orthorhombic In6ScY5 [Immm] by r²SCAN -> spectral width of the indefinite-permittivity range 0.00 eV, ⟨ε_2^inter⟩ (800–2500 nm) 32